Computed values

LaIrCuZn (R3m)
functional: DFT (r2SCAN)
plasma frequency: 4.11 eV
rms Fermi velocity: 4.84 ×10⁵ m/s
resistivity times mean free path: 15.8 ×10⁻¹⁶ Ω m²
lowest plasma frequency: 3.20 eV
highest plasma frequency: 4.49 eV
resistivity times mean free path along best axis: 13.8 ×10⁻¹⁶ Ω m²

Bi₂Ti₇ (P6̄2m)
functional: DFT (r2SCAN)
plasma frequency: 1.54 eV
rms Fermi velocity: 1.47 ×10⁵ m/s
resistivity times mean free path: 33.0 ×10⁻¹⁶ Ω m²
lowest plasma frequency: 1.42 eV
highest plasma frequency: 1.75 eV
resistivity times mean free path along best axis: 27.0 ×10⁻¹⁶ Ω m²

WRhIr (P21/m)
functional: DFT (r2SCAN)
plasma frequency: 4.42 eV
rms Fermi velocity: 4.27 ×10⁵ m/s
resistivity times mean free path: 11.7 ×10⁻¹⁶ Ω m²
lowest plasma frequency: 3.33 eV
highest plasma frequency: 5.70 eV
resistivity times mean free path along best axis: 7.43 ×10⁻¹⁶ Ω m²

AuCuPt (I4mm)
functional: DFT (r2SCAN)
plasma frequency: 7.07 eV
rms Fermi velocity: 8.59 ×10⁵ m/s
resistivity times mean free path: 8.62 ×10⁻¹⁶ Ω m²
lowest plasma frequency: 6.71 eV
highest plasma frequency: 7.25 eV
resistivity times mean free path along best axis: 7.84 ×10⁻¹⁶ Ω m²

La2RhIr3As4 (P-4m2)
functional: DFT (r2SCAN)
plasma frequency: 3.23 eV
rms Fermi velocity: 3.77 ×10⁵ m/s
resistivity times mean free path: 19.2 ×10⁻¹⁶ Ω m²
lowest plasma frequency: 2.22 eV
highest plasma frequency: 3.64 eV
resistivity times mean free path along best axis: 15.4 ×10⁻¹⁶ Ω m²

Ce4As3 (I-43d)
functional: r2SCAN+rVV10
plasma frequency: 1.21 eV
rms Fermi velocity: 1.81 ×10⁵ m/s
resistivity times mean free path: 68.2 ×10⁻¹⁶ Ω m²
spin polarisation of current: -18 %

Ru₅MnSc₄ (P4/mmm)
functional: DFT (r2SCAN)
plasma frequency: 5.33 eV
rms Fermi velocity: 5.40 ×10⁵ m/s
resistivity times mean free path: 10.5 ×10⁻¹⁶ Ω m²
lowest plasma frequency: 3.58 eV
highest plasma frequency: 6.01 eV
resistivity times mean free path along best axis: 8.48 ×10⁻¹⁶ Ω m²

La₂Ge₂Se (R3̄m)
functional: r2SCAN+rVV10
plasma frequency: 3.71 eV
rms Fermi velocity: 5.69 ×10⁵ m/s
resistivity times mean free path: 23.4 ×10⁻¹⁶ Ω m²
lowest plasma frequency: 1.88 eV
highest plasma frequency: 4.34 eV
resistivity times mean free path along best axis: 17.7 ×10⁻¹⁶ Ω m²